DFT results

We ran r2SCAN+U on Cu₂VO₃(AsO₄) (space group Cm) and found that its absolute value of eQV_zz/h at the vanadium nucleus is 5.37 MHz, its highest V NQR frequency is 1.15 MHz, its V_zz at the As nucleus is 11.2 ×10²¹ V/m², its EFG asymmetry (As) is 0.20, its absolute value of eQV_zz/h at the arsenic nucleus is 84.1 MHz and its highest As NQR frequency is 42.4 MHz. We ran DFT (r2SCAN) on Na₂MgScF₇ (space group Imma) and found that its absolute value of eQV_zz/h at the scandium nucleus is 18.3 MHz and its highest Sc NQR frequency is 3.86 MHz. We ran r2SCAN+rVV10 on Ba₂LaUS₆ (space group P2₁/c) and found that its absolute value of eQV_zz/h at the lanthanum nucleus is 8.77 MHz and its highest La NQR frequency is 1.73 MHz. When strontium gallium tantalate (space group C2/m) is calculated with DFT (r2SCAN), the absolute value of eQV_zz/h at the gallium nucleus is 0.872 MHz, the highest Ga NQR frequency is 0.447 MHz, the V_zz at the Ta nucleus is 1.23 ×10²¹ V/m², the EFG asymmetry (Ta) is 0.46, the absolute value of eQV_zz/h at the tantalum nucleus is 94.4 MHz and the highest Ta NQR frequency is 19.8 MHz. When Nb₆RuZn (space group I4/mmm) is calculated with DFT (r2SCAN), the absolute value of eQV_zz/h at the zinc nucleus is 12.0 MHz and the highest Zn NQR frequency is 3.59 MHz. When NaInSnF₆ (space group P4₂nm) is calculated with DFT (r2SCAN), the absolute value of eQV_zz/h at the indium nucleus is 134 MHz, the highest In NQR frequency is 21.4 MHz, the V_zz at the Sn nucleus is 5.53 ×10²¹ V/m² and the EFG asymmetry (Sn) is 0.89. We ran DFT (r2SCAN) on Y₂CoPdGe₄ (space group Amm2) and found that its absolute value of eQV_zz/h at the palladium nucleus is 45.9 MHz and its highest Pd NQR frequency is 13.8 MHz. We ran r2SCAN+rVV10 on LaGa2Bi (space group P4/mmm) and found that its absolute value of eQV_zz/h at the gallium nucleus is 28.4 MHz, its highest Ga NQR frequency is 16.1 MHz, its V_zz at the Bi nucleus is 43.2 ×10²¹ V/m², its EFG asymmetry (Bi) is 0.00, its absolute value of eQV_zz/h at the bismuth nucleus is 440 MHz and its highest Bi NQR frequency is 73.4 MHz. We ran DFT (r2SCAN) on Sc2Ni3Ge (space group R-3m) and found that its absolute value of eQV_zz/h at the nickel nucleus is 6.68 MHz, its highest Ni NQR frequency is 3.57 MHz, its V_zz at the Ge nucleus is 0.04 ×10²¹ V/m², its EFG asymmetry (Ge) is 0.00, its absolute value of eQV_zz/h at the germanium nucleus is 0.209 MHz and its highest Ge NQR frequency is 0.035 MHz. We ran DFT (r2SCAN) on Ba₂CeRuO₆ (space group Fm3̄m) and found that its absolute value of eQV_zz/h at the ruthenium nucleus is 166 MHz, its highest Ru NQR frequency is 49.9 MHz, its V_zz at the O nucleus is 4.44 ×10²¹ V/m², its EFG asymmetry (O) is 0.22, its absolute value of eQV_zz/h at the oxygen nucleus is 2.75 MHz and its highest O NQR frequency is 0.816 MHz. When ScNi₃Ga₂ (space group P6/mmm) is calculated with DFT (r2SCAN), the absolute value of eQV_zz/h at the nickel nucleus is 3.86 MHz, the highest Ni NQR frequency is 2.18 MHz, the V_zz at the Ga nucleus is -9.16 ×10²¹ V/m², the EFG asymmetry (Ga) is 0.00, the absolute value of eQV_zz/h at the gallium nucleus is 37.9 MHz and the highest Ga NQR frequency is 18.9 MHz. When TiAl₂Si (space group I4/mmm) is calculated with DFT (r2SCAN), the absolute value of eQV_zz/h at the aluminum nucleus is 1.09 MHz, the highest Al NQR frequency is 0.328 MHz, the V_zz at the Si nucleus is 6.15 ×10²¹ V/m² and the EFG asymmetry (Si) is 0.00. We ran DFT (r2SCAN) on La₂Pt₄AsP₃ (space group P4̄m2) and found that its absolute value of eQV_zz/h at the arsenic nucleus is 53.2 MHz and its highest As NQR frequency is 26.6 MHz. We ran DFT (r2SCAN) on Zr₅Ga₂Sb (space group I4/mcm) and found that its absolute value of eQV_zz/h at the antimony nucleus is 38.3 MHz and its highest Sb NQR frequency is 11.5 MHz. When Mg₄In₄Ga (space group I4/mmm) is calculated with DFT (r2SCAN), the absolute value of eQV_zz/h at the indium nucleus is 48.8 MHz, the highest In NQR frequency is 7.97 MHz, the V_zz at the Ga nucleus is 3.89 ×10²¹ V/m², the EFG asymmetry (Ga) is 0.00, the absolute value of eQV_zz/h at the gallium nucleus is 16.1 MHz and the highest Ga NQR frequency is 8.05 MHz. We ran r2SCAN+rVV10 on C₂H₂BNF₄ (space group P2₁) and found that its absolute value of eQV_zz/h at the nitrogen nucleus is 1.60 MHz and its highest N NQR frequency is 1.49 MHz. When Ti₃Nb₃Ge₂ (space group R32) is calculated with DFT (r2SCAN), the absolute value of eQV_zz/h at the niobium nucleus is 89.1 MHz, the highest Nb NQR frequency is 14.8 MHz, the V_zz at the Ge nucleus is 0.12 ×10²¹ V/m², the EFG asymmetry (Ge) is 0.00, the absolute value of eQV_zz/h at the germanium nucleus is 0.576 MHz and the highest Ge NQR frequency is 0.096 MHz. When Cu₂AsS₄ (space group I4̄2m) is calculated with DFT (r2SCAN), the absolute value of eQV_zz/h at the arsenic nucleus is 5.67 MHz, the highest As NQR frequency is 2.83 MHz, the V_zz at the S nucleus is 19.2 ×10²¹ V/m², the EFG asymmetry (S) is 0.31, the absolute value of eQV_zz/h at the sulfur nucleus is 32.2 MHz and the highest S NQR frequency is 16.4 MHz. We ran DFT (r2SCAN) on NbMn4Zn (space group F-43m) and found that its absolute value of eQV_zz/h at the manganese nucleus is 28.6 MHz, its highest Mn NQR frequency is 7.94 MHz, its V_zz at the Zn nucleus is -0.61 ×10²¹ V/m², its EFG asymmetry (Zn) is 0.00, its absolute value of eQV_zz/h at the zinc nucleus is 1.80 MHz and its highest Zn NQR frequency is 0.541 MHz. We ran DFT (r2SCAN) on Zr₂NiGe (space group P2₁/m) and found that its absolute value of eQV_zz/h at the germanium nucleus is 9.43 MHz and its highest Ge NQR frequency is 1.54 MHz. We ran DFT (r2SCAN) on BiInGeO₅ (space group C2/c) and found that its absolute value of eQV_zz/h at the indium nucleus is 354 MHz, its highest In NQR frequency is 55.3 MHz, its V_zz at the Ge nucleus is 4.35 ×10²¹ V/m², its EFG asymmetry (Ge) is 0.94, its absolute value of eQV_zz/h at the germanium nucleus is 20.6 MHz and its highest Ge NQR frequency is 3.18 MHz. We ran DFT (r2SCAN) on LaNbSn₃ (space group P6₃/mmc) and found that its absolute value of eQV_zz/h at the niobium nucleus is 61.7 MHz, its highest Nb NQR frequency is 10.3 MHz, its V_zz at the Sn nucleus is 9.45 ×10²¹ V/m² and its EFG asymmetry (Sn) is 0.20. We ran DFT (r2SCAN) on PdCu₂Zn₄ (space group I4/mmm) and found that its absolute value of eQV_zz/h at the copper nucleus is 10.1 MHz, its highest Cu NQR frequency is 5.06 MHz, its V_zz at the Zn nucleus is 5.92 ×10²¹ V/m², its EFG asymmetry (Zn) is 0.45, its absolute value of eQV_zz/h at the zinc nucleus is 17.5 MHz and its highest Zn NQR frequency is 5.05 MHz. When Mg₂Ga₂Al₃ (space group Cmmm) is calculated with DFT (r2SCAN), the absolute value of eQV_zz/h at the gallium nucleus is 17.3 MHz and the highest Ga NQR frequency is 9.41 MHz. We ran DFT (r2SCAN) on KNa₃Al₄Si₄O₁₆ (space group P6₃) and found that its absolute value of eQV_zz/h at the sodium nucleus is 2.36 MHz and its highest Na NQR frequency is 1.18 MHz. When CuMgF₆ (space group P312) is calculated with DFT (r2SCAN), the absolute value of eQV_zz/h at the magnesium nucleus is 4.16 MHz, the highest Mg NQR frequency is 1.25 MHz, the V_zz at the F nucleus is 27.4 ×10²¹ V/m² and the EFG asymmetry (F) is 0.13. When ScVMn₄ (space group R3m) is calculated with DFT (r2SCAN), the absolute value of eQV_zz/h at the vanadium nucleus is 0.572 MHz and the highest V NQR frequency is 0.123 MHz. When La₂ZnHfO₆ (space group R3̄) is calculated with DFT (r2SCAN), the absolute value of eQV_zz/h at the zinc nucleus is 4.10 MHz, the highest Zn NQR frequency is 1.23 MHz, the V_zz at the Hf nucleus is 9.92 ×10²¹ V/m², the EFG asymmetry (Hf) is 0.00, the absolute value of eQV_zz/h at the hafnium nucleus is 808 MHz and the highest Hf NQR frequency is 173 MHz. When Ba2CrPuO6 (space group Fm-3m) is calculated with r2SCAN+U, the absolute value of eQV_zz/h at the chromium nucleus is 0.078 MHz, the highest Cr NQR frequency is 0.039 MHz, the V_zz at the O nucleus is 4.70 ×10²¹ V/m², the EFG asymmetry (O) is 0.08, the absolute value of eQV_zz/h at the oxygen nucleus is 2.91 MHz and the highest O NQR frequency is 0.871 MHz. We ran DFT (r2SCAN) on Ba2Ag2ZnO2Se2 (space group I4/mmm) and found that its absolute value of eQV_zz/h at the oxygen nucleus is 5.01 MHz, its highest O NQR frequency is 1.46 MHz, its V_zz at the Se nucleus is 13.1 ×10²¹ V/m² and its EFG asymmetry (Se) is 0.00. When CaNiCuSi₂ (space group I4̄m2) is calculated with DFT (r2SCAN), the absolute value of eQV_zz/h at the nickel nucleus is 0.690 MHz, the highest Ni NQR frequency is 0.345 MHz, the V_zz at the Cu nucleus is 0.81 ×10²¹ V/m², the EFG asymmetry (Cu) is 0.00, the absolute value of eQV_zz/h at the copper nucleus is 4.30 MHz and the highest Cu NQR frequency is 2.15 MHz. We ran DFT (r2SCAN) on CaZn2In (space group Pmma) and found that its absolute value of eQV_zz/h at the indium nucleus is 82.0 MHz and its highest In NQR frequency is 13.7 MHz.